First-principles data

At the r²SCAN+rVV10 level, Se-Ge-Te glass (18 at.% Ge and 12 at.% Te, balance Se) (remark: a learned potential made the glass) shows a density of 4.423 g/cm³, a Young's modulus of 15.099 GPa, a mean coordination of 2.373, a mean bond length of 2.417 Å and a formation energy of -0.078 eV/atom.
According to r²SCAN, tetragonal Y2TaNbGe2 [P-4m2, tetragonal] has an interband ε2 (0.5 eV) of 27, an interband ε2 (0.75 eV) of 17, an interband ε2 (1 eV) of 15, an interband ε2 (1.25 eV) of 16, an interband ε2 (1.5 eV) of 18 and an interband ε2 (2 eV) of 18.
According to GGA-PBEsol, defect chalcopyrite zinc indium selenide has a lowest optical phonon at the zone centre (negative if imaginary) of 64.85 cm⁻¹, a mean lattice thermal conductivity at 300 K of 4.072 W/(m K), a lattice thermal conductivity across the c axis at 300 K of 3.836 W/(m K), a lattice thermal conductivity along the c axis at 300 K of 4.544 W/(m K) and a mean lattice thermal conductivity at 300 K with a single isotope of each element of 4.130 W/(m K).
At the HSE06 level, tetragonal AgIn3As2Te2 [P-4m2, tetragonal] shows a calculated least direct gap of 0.38 eV, a density of 5.71 g/cm³ and an energy above competing phases of 12 meV/atom.
At the r²SCAN with HSE06 band edges level, a Va_O center in tetragonal LaAgOTe [P4/nmm, tetragonal] (remark: further charges may be stable) shows a zero phonon line (hole capture at charge 0) of 1.59 eV, a relaxation energy (hole capture at charge 0) of 0.26 eV, a mean phonon energy (hole capture at charge 0) of 38 meV, a lower bound on the Huang Rhys factor (hole capture at charge 0) of 6.8, a classical barrier to nonradiative capture (hole capture at charge 0) of 1.72 eV and an emission peak if radiative (hole capture at charge 0) of 1.33 eV.
At the HSE06 level, a (010)-oriented orthorhombic SrCa2Te3 surface [Immm, orthorhombic] (6.4-Å-thick slab) shows a calculated smallest direct gap of 2.842 eV.
According to r²SCAN, Zr6MnSi2 [P-62m] has a volume of 19.8 Å³ per atom.
At the r²SCAN+rVV10 level, a (10-10)-oriented trigonal BaCa2Se3 surface [P-3m1, trigonal] (outermost layer Se (out of CaSe), subsurface Ca (out of CaSe) and BaSe, from the bulk band edges) shows a surface electron affinity of 4.21 eV.
At the r²SCAN+U+rVV10 level, monoclinic TlCdCoCl5 [C2/c, monoclinic] shows a net magnetic moment of 0.00 μB per atom.
According to r²SCAN, orthorhombic Co4AlIn2Ge [Pmmm, orthorhombic] has a lattice constant a of 3.003 Å, a lattice constant b of 4.223 Å, a lattice constant c of 8.464 Å, a density of 8.741 g/cm³, a mean distance to the nearest neighbour of 2.538 Å and a mean distance from In to its 14 nearest neighbours of 2.766 Å.
At the r²SCAN+rVV10 level, a dilute Al impurity in mitrofanovite Pt3Te4 [R-3m, rhombohedral] (remark: it replaces Te; with a chemical potential of -0.65 eV for the replaced atom) shows a heat of solution from its element of -0.61 eV.
At the r²SCAN level, tetragonal LiCu2BiS4 [I-42m, tetragonal] (biaxially strained by +0.75% in the (001) plane) shows a lowest optical phonon at the zone centre (negative if imaginary) of 71.19 cm⁻¹.
According to r²SCAN, orthorhombic WIrPt [Imm2, orthorhombic] has an interband ε2 (3 eV) of 34 and an interband ε2 (5 eV) of 11.
According to GGA-PBEsol, trigonal MgHg2Zn3Te6 [P3m1, trigonal] has an elastic constant C13 of 27.60 GPa, an elastic constant C33 of 83.42 GPa, an elastic constant C44 of 13.50 GPa, a Poisson's ratio (Hill average) of 0.332, a longitudinal speed of sound in a polycrystal of 3.259 km/s and a transverse speed of sound in a polycrystal of 1.636 km/s.
At the r²SCAN+rVV10 level, a (130)-oriented orthorhombic BaLaAuTe2S surface [Cmcm, orthorhombic] (outermost layer Au, subsurface S) shows a surface energy of 0.47 J/m².
According to HSE06, orthorhombic CsTlPdBr4 [Pmmm, orthorhombic] has a calculated band gap of 2.30 eV.
At the r²SCAN level, thiospinel Ni2CoS4 shows a states at the Fermi level per eV per atom of its element (Ni 3d) of 0.25, a states at the Fermi level per eV per atom of its element (Co 3d) of 0.85 and a states at the Fermi level per eV per atom of its element (S 3p) of 0.31.
According to r²SCAN+U+rVV10, Cs2VCl6 [I4/mmm] has a mean spins with what they induce (V) of 1 μB.
According to r²SCAN, orthorhombic BaSrMg2SiGe [Imm2, orthorhombic] has a density of 3.784 g/cm³, a mean distance to the nearest neighbour of 3.006 Å, a lattice constant a of 6.514 Å, a lattice constant b of 6.514 Å, a lattice constant c of 15.48 Å and a mean distance from Si to its 4 nearest neighbours of 2.806 Å.
At the r²SCAN level, cubic PdCuGa2 [Fm-3m, cubic] shows a formation energy of -0.28 eV per atom.
According to HSE06, orthorhombic Cs2MnSiSe4 [Fddd, orthorhombic] has a calculated least direct gap of 3.27 eV.
At the r²SCAN+rVV10 level, rhombohedral Y8Sn3BiTe4 [R-3m, rhombohedral] shows a mean Bader charge (Y) of 1.69 e, a mean Bader charge (Sn) of -2.00 e, a mean Bader charge (Bi) of -1.73 e and a mean Bader charge (Te) of -1.45 e.
According to GGA-PBEsol, monoclinic Sn2Sb2Te4Se [Cm, monoclinic] has a formation energy of -0.17 eV per atom.
At the r²SCAN+SOC level, a (110)-oriented orthorhombic Sr2Au2Bi surface [Cmmm, orthorhombic] (13.5-Å-thick slab) shows a calculated band gap of 0.00 eV.
At the r²SCAN level, orthorhombic Sc4IrGa3 [Pmm2, orthorhombic] shows a permittivity at 633 nm (ε1) of -3.2 and a permittivity at 633 nm (ε2) of 16.
At the r²SCAN level, rhombohedral Cr2Ru2N [R-3m, rhombohedral] (remark: metallic, and in good metals electrons carry most of the heat) shows a bulk over shear modulus of 1.42, a longitudinal sound speed of 6.90 km/s, a transverse sound speed of 4.16 km/s, a mean sound speed of 4.60 km/s, a Debye temperature of 611 K and a minimum lattice thermal conductivity of 1.7 W/(m K).
At the HSE06 level, RbBa2HfO4F [I4/mcm] shows a calculated band gap of 5.55 eV.
According to r²SCAN, La4RuSn [C2/c] (remark: doubtful: the cell's symmetry or starting geometry may have kept it from a lower structure) has a density of states within about 0.4 eV of the Fermi level of 0.909 states/eV per atom.
At the r²SCAN level, monoclinic HfZrTiPd4P4 [Pm, monoclinic] (remark: metallic, and in good metals electrons carry most of the heat) shows a bulk over shear modulus of 2.23, a longitudinal sound speed of 5.51 km/s, a transverse sound speed of 2.92 km/s, a mean sound speed of 3.26 km/s, a Debye temperature of 384 K and a minimum lattice thermal conductivity of 0.99 W/(m K).
According to HSE06, orthorhombic NiGaAlO4 [Imma, orthorhombic] has a sizes of the largest moments within atomic spheres (Ni) of 1.69 μB.
At the r²SCAN+rVV10 level, rhombohedral Pb2AcPaS6 [R3, rhombohedral] shows a formation energy of -1.48 eV per atom.
According to r²SCAN+rVV10, triclinic C12H16NiO2S8 [P-1, triclinic] has a quadrupole coupling size (O) of 11.5 MHz and a highest NQR line (O) of 3.06 MHz.